| Compound | Symmetry | System | Theory | Result |
|---|---|---|---|---|
| Y6Se2S3 | P-1 | neutral antisite Se on the Y sublattice (Se(Y)) (next to 3 S and 3 Se), 33-atom cell | r2SCAN meta-GGA | density of states within about 0.4 eV of the Fermi level 0.551 states/eV per atom |
| Ba2Nb5O9 | P4/mmm | +2% biaxial strain in the (001) plane | GGA-PBEsol | density of states within about 0.4 eV of the Fermi level 0.215 states/eV per atom; energy relative to the unstrained cell 13.71 meV/atom; mean in-plane stress, positive in tension 8.047 GPa |
| TiVO4 | Pnc2 | - | GGA-PBEsol | density of states within about 0.4 eV of the Fermi level 0.418 states/eV per atom; spin polarisation near the Fermi level 91.48 %; shear modulus (Hill average) 90.23 GPa; Young's modulus (Hill average) 239.6 GPa; highest zone-centre vibration of the computed cell 713.9 cm⁻¹; largest spin moment on one atom 0.784 μB |
| Ta10MoW | C2/m | +0.75% biaxial strain in the (001) plane | HSE06 hybrid DFT | density of states within about 0.4 eV of the Fermi level 0.905 states/eV per atom; energy relative to the unstrained cell 1.638 meV/atom; mean in-plane stress, positive in tension 1.839 GPa |